Calculated properties

Compound  Space group  System  Theory  Remark  Result
SrTiO$_{3}$/LaAl$_{0.5}$In$_{0.5}$O$_{3}$ heterojunction on a (001) BiGa$_{0.75}$Sc$_{0.25}$O$_{3}$ substrate  -  -  a dielectric-dependent hybrid + spin-orbit coupling  this method failed a lab check: barrier for electrons  conduction band discontinuity ΔE$_{c}$ (positive if higher in LaAl$_{0.5}$In$_{0.5}$O$_{3}$) 2.612 eV
rhombohedral NdH₂Br  R3̄m  -  hybrid DFT (HSE06)  4f levels left out  calculated minimum direct band gap 2.70 eV; bandgap calculated with spin–orbit coupling (SOC) 2.48 eV
Zr$_{2}$B  R-3m  -  DFT (r2SCAN)  -  Δ$_{SC}$ 0.24 meV; relative spread of SC gap values 75 %; London penetration depth λ$_{L}$ 66 nm; coherence length 230 nm; electronic specific heat coefficient γ including electron-phonon enhancement 5.7 mJ/(K² mol of formula units); total DOS at the Fermi level (both spins) 0.52 per eV per atom
Y2RhSi2  C2/m  -  DFT (r2SCAN)  -  yttrium 4d occupation number per atom 2.1; E$_{F}$-referenced center of mass of the occupied Y 4d partial DOS -2.30 eV; rhodium 4d occupation number per atom 8.4; E$_{F}$-referenced center of mass of the occupied Rh 4d partial DOS -3.05 eV; silicon 3p occupation number per atom 2.9; E$_{F}$-referenced center of mass of the occupied Si 3p partial DOS -3.00 eV
Ir$_{6}$Sc$_{2}$B  Fm-3m  substitutional Y impurity at the Sc site, 1 in 8  N12  -  energy of substitution 0.50 eV
In$_{2}$Ca$_{4}$O  I4$_{1}$/amd  neutral Ca vacancy, site 8e at 0 0.25 0.13, Ca-rich  DFT (r2SCAN)  -  ΔE$_{f}$ without atomic relaxation 1.52 eV
TaP (tantalum monophosphide)  I4$_{1}$md  -  DFT (LDA)  -  lowest zone-center optical phonon frequency (negative if imaginary) 145.9 1/cm
FeGeS  P2$_{1}$/c  conduction-band electrons  r2SCAN + spin-orbit coupling  The undoped crystal's own electrons and holes change the coefficient by 10 μV/K or more up to 10¹⁹ per cm³ at 600 K and up to 10²⁰ at 900 K, and the second set's often at heavier doping and lower temperature too. Those values hang on the gap, and on giving electrons and holes the same relaxation time. r2SCAN usually makes a gap too narrow  (S²σ/τ)_max at T = 300 K 13 ×10¹⁰ W/(m K² s); (S²σ/τ)_max at T = 600 K 28 ×10¹⁰ W/(m K² s); (S²σ/τ)_max at T = 900 K 36 ×10¹⁰ W/(m K² s)
HfCu$_{2}$P$_{2}$  P-3m1  at 2 GPa  hybrid DFT (HSE06)  -  mean atomic volume 15.2 Å³/atom
full-Heusler SnNi$_{2}$Nb  -  -  PET-OMat-S (machine-learned potential)  -  formation energy -0.21 eV atom⁻¹
MoNaSiO$_{5}$  C2/c  -  r2SCAN+U shifted to the HSE06 gap  -  calculated absorption threshold measured from the band-gap energy 0.54 eV; direct absorption edge (α = 10 μm⁻¹) 1.59 eV; ideal solar cell efficiency η (thickness L = 0.5 μm, direct absorption) 15.6 %
rhombohedral TlCO₃  R3̄  -  DFT (r2SCAN)  -  thallium 6s occupation number per atom 1.4; occupied Tl 6s band center relative to the valence band maximum -3.29 eV; thallium 6p occupation number per atom 0.6; occupied Tl 6p band center relative to the valence band maximum -4.62 eV; carbon 2p occupation number per atom 1.4; occupied C 2p band center relative to the valence band maximum -6.06 eV
Pd$_{6}$NiCo$_{2}$  C2/m  -  DFT (r2SCAN)  -  site-projected magnetic moment of Co 2.26 Bohr magnetons; site-projected magnetic moment of Ni 1.10 Bohr magnetons
MnSr$_{2}$BaBr$_{8}$  P2/m  -  r2SCAN+U+rVV10  -  formation energy -2.08 eV atom⁻¹
In$_{7}$GeIrO$_{8}$  F-43m  -  DFT (r2SCAN)  -  position of the strongest Raman peak 246 1/cm; % of total integrated Raman intensity in the dominant peak 47; absolute Raman efficiency of the dominant peak 5700 ×10⁻⁹ per cm per sr; total Raman scattering efficiency 12000 ×10⁻⁹ per cm per sr; orientationally averaged clamped-ion permittivity 6.87
Al$_{2}$La$_{6}$N  Fm-3m  -  DFT (r2SCAN)  -  distance to the convex hull 80 meV per atom; E$_{coh}$ 4.48 eV atom⁻¹; density 5.77 g/cm³